Computed values

PBE+D4 predicts that GaInAsSb (Pm) has a unit cell volume (8 atoms) of 230.5 Å³.
DFT (PBEsol) gives GaInAs2O8 (Immm) a unit cell volume of 249.6 Å³, a number of formula units Z of 2 and a volume per atom of 10.40 Å³.
DFT (PBE) gives zirconium nitride (Immm) a unit cell volume (4 atoms) of 48.54 Å³.
HSE06 hybrid DFT gives V2TiBaO8 (P-3m1) a unit cell volume (12 atoms) of 186.5 Å³.
PET-MAD-S 1.6 (machine-learned potential) predicts that MoHfN (P4/nmm) has a unit cell volume (Z = 2) of 78.90 Å³.
DFT (PBEsol) predicts that AgLi2AsS4 (I-42m) has a unit cell volume (Z = 2) of 324.4 Å³.
PET-OMat-S+D3(BJ) (machine-learned potential) gives In2TeSe (R3m) a unit cell volume (hexagonal axes) of 385.1 Å³ and a number of formula units Z of 3.
WC predicts that Al4CoRu2 (P4/mmm) has a unit cell volume of 99.49 Å³ and a number of formula units Z of 1.